Computed values

TiGeN2O (Cc, no. 9)
functional: CAM-B3LYP+SOC
conventional cell volume (20 atoms): 306.5 Å³
volume per atom: 15.32 Å³

WMo2ReS8 (P-6m2, no. 187)
functional: GFN1-xTB (tight binding)
remark: doubtful: it relaxed to a cell whose proportions differ from the given one's by over 8%
conventional cell volume: 209.4 Å³
number of atoms in the cell: 12
volume per atom: 17.45 Å³